First-principles data

With HSE06, we obtain for SrAlSiH [P3m1] a theoretical minimum direct band gap of 1.73 eV.